formula  space group  theory  result
BaAlSn3  R-3m  r²SCAN  unit cell volume (hexagonal axes) 989.4 Å³; number of formula units Z 6; volume per atom 32.98 Å³
ZnAl2S4  Pc  r2SCANh  unit cell volume 294.4 Å³; number of atoms in the cell 14
GaAl$_3$AsP$_2$Sb  Amm2, #38  MACE-MPA-0 (machine-learned potential)  unit cell volume 374.3 Å³; number of formula units Z 2
MoOsBe  Ima2, #46  r²SCAN  unit cell volume (12 atoms) 146.9 Å³; volume per atom 12.24 Å³
AlV(OH)$_6$  P1, #1  r2SCAN+U+rVV10  unit cell volume 98.00 Å³; number of formula units Z 1
zinc blende GaN  -  PET-OMat-S (machine-learned potential)  unit cell volume 94.05 Å³; number of formula units Z 4
SrPd$_2$Sb  Pmmn, #59  GGA-PBEsol  unit cell volume 184.2 Å³; number of formula units Z 2; volume per atom 23.02 Å³
Lu$_4$ZrAg$_5$  P4/mmm, #123  HSE  unit cell volume 223.4 Å³; number of atoms in the cell 10; volume per atom 22.34 Å³